C18H16N2 (space group P-1, no. 2) was studied in r2SCAN+rVV10, where its mean Bader basin volume (C) equals 9.9 Å³, its mean Bader basin volume (H) equals 6.5 Å³ and its mean Bader basin volume (N) equals 15.6 Å³.
Nb2Ru3Pd3 (space group Pmmm, no. 47) was studied in r2SCAN, where its mean Bader basin volume (Nb) equals 12.3 Å³, its mean Bader basin volume (Ru) equals 15.7 Å³ and its mean Bader basin volume (Pd) equals 15.6 Å³.
Ba3Pd7Pt2 (space group R-3m, no. 166) was studied in r2SCAN, where its mean Bader basin volume (Ba) equals 23.3 Å³, its mean Bader basin volume (Pd) equals 19.5 Å³ and its mean Bader basin volume (Pt) equals 19.9 Å³.
InGaBi (space group P2_1/m, no. 11) was studied in r2SCAN+rVV10, where its mean Bader basin volume (In) equals 25.4 Å³, its mean Bader basin volume (Ga) equals 20.4 Å³ and its mean Bader basin volume (Bi) equals 31.0 Å³.
MgTi2O5 (space group Cmcm) was studied in r2SCAN, where its mean Bader basin volume (Mg) equals 5.0 Å³, its mean Bader basin volume (Ti) equals 7.9 Å³ and its mean Bader basin volume (O) equals 16.7 Å³.
Sr2MgFeO6 (space group Fm-3m, no. 225) was studied in r2SCAN+U, where its mean Bader basin volume (Sr) equals 15.3 Å³, its mean Bader basin volume (Mg) equals 4.3 Å³, its mean Bader basin volume (Fe) equals 6.0 Å³ and its mean Bader basin volume (O) equals 12.5 Å³.
Am3O4Br (space group Cmcm, no. 63) was studied in r2SCAN, where its mean Bader basin volume (Am) equals 19.2 Å³, its mean Bader basin volume (O) equals 14.7 Å³ and its mean Bader basin volume (Br) equals 34.4 Å³.
C13H13Cl4N2OSb (space group P-1, no. 2) was studied in r2SCAN+rVV10, where its mean Bader basin volume (N) equals 14.2 Å³, its mean Bader basin volume (H) equals 5.6 Å³, its mean Bader basin volume (Sb) equals 20.1 Å³, its mean Bader basin volume (C) equals 9.9 Å³, its mean Bader basin volume (O) equals 16.4 Å³ and its mean Bader basin volume (Cl) equals 33.3 Å³.
CaMnCoSi2 (space group I-4m2) was studied in r2SCAN, where its mean Bader basin volume (Ca) equals 12.6 Å³, its mean Bader basin volume (Mn) equals 13.2 Å³, its mean Bader basin volume (Co) equals 15.0 Å³ and its mean Bader basin volume (Si) equals 19.1 Å³.
Within r2SCAN, Ta6Mo (space group R-3m) is found to have a mean Bader basin volume (Ta) of 17.5 Å³ and a mean Bader basin volume (Mo) of 18.7 Å³.
Sc3Ru2Cu (space group P4/mmm, no. 123) was studied in r2SCAN, where its mean Bader basin volume (Sc) equals 10.5 Å³, its mean Bader basin volume (Ru) equals 23.4 Å³ and its mean Bader basin volume (Cu) equals 21.0 Å³.
Within r2SCAN, Li7N2H (space group R-3m) is found to have a mean Bader basin volume (Li) of 3.6 Å³, a mean Bader basin volume (N) of 29.9 Å³ and a mean Bader basin volume (H) of 21.4 Å³.
AgInMo2O8 (space group C2, no. 5) was studied in r2SCAN, where its mean Bader basin volume (Ag) equals 18.0 Å³, its mean Bader basin volume (In) equals 11.7 Å³, its mean Bader basin volume (Mo) equals 9.5 Å³ and its mean Bader basin volume (O) equals 13.5 Å³.
Within r2SCAN+rVV10, Rb3Ce3MgSe8 (space group R-3m, no. 166) is found to have a mean Bader basin volume (Rb) of 29.2 Å³, a mean Bader basin volume (Ce) of 20.0 Å³, a mean Bader basin volume (Mg) of 6.6 Å³ and a mean Bader basin volume (Se) of 39.7 Å³.
Within r2SCAN, Sr2Ag7 (space group Cmcm, no. 63) is found to have a mean Bader basin volume (Sr) of 19.2 Å³ and a mean Bader basin volume (Ag) of 22.6 Å³.
Within r2SCAN+U, AgNiAlF6 (space group P-31c, no. 163) is found to have a mean Bader basin volume (Ag) of 20.4 Å³, a mean Bader basin volume (Ni) of 9.1 Å³, a mean Bader basin volume (Al) of 3.0 Å³ and a mean Bader basin volume (F) of 14.0 Å³.
Within r2SCAN, Sc2FeC2 (space group Pnma, no. 62) is found to have a mean Bader basin volume (Sc) of 10.5 Å³, a mean Bader basin volume (Fe) of 14.8 Å³ and a mean Bader basin volume (C) of 14.4 Å³.
Sc5TiRu6 (space group Cmmm, no. 65) was studied in r2SCAN, where its mean Bader basin volume (Sc) equals 9.9 Å³, its mean Bader basin volume (Ti) equals 9.8 Å³ and its mean Bader basin volume (Ru) equals 22.0 Å³.
SrIn2P2 (space group P2_1/m, no. 11) was studied in r2SCAN+rVV10, where its mean Bader basin volume (Sr) equals 19.9 Å³, its mean Bader basin volume (In) equals 23.5 Å³ and its mean Bader basin volume (P) equals 30.9 Å³.
Within r2SCAN+rVV10, Ba12PdPt5 (space group C2/m) is found to have a mean Bader basin volume (Ba) of 45.2 Å³, a mean Bader basin volume (Pd) of 42.9 Å³ and a mean Bader basin volume (Pt) of 43.4 Å³.
BaWF6 (space group C2/m, no. 12) was studied in r2SCAN+U, where its mean Bader basin volume (Ba) equals 24.7 Å³, its mean Bader basin volume (W) equals 11.3 Å³ and its mean Bader basin volume (F) equals 14.7 Å³.
Within r2SCAN, Ag2CdGeS4 (space group I-42m) is found to have a mean Bader basin volume (Ag) of 22.2 Å³, a mean Bader basin volume (Cd) of 20.6 Å³, a mean Bader basin volume (Ge) of 13.2 Å³ and a mean Bader basin volume (S) of 26.4 Å³.
Within r2SCAN, Mg8AuAl2 (space group Immm) is found to have a mean Bader basin volume (Mg) of 8.1 Å³, a mean Bader basin volume (Au) of 54.5 Å³ and a mean Bader basin volume (Al) of 53.4 Å³.
Yb2Co3Ga9 (space group Cmcm) was studied in r2SCAN, where its mean Bader basin volume (Yb) equals 15.0 Å³, its mean Bader basin volume (Co) equals 14.2 Å³ and its mean Bader basin volume (Ga) equals 15.8 Å³.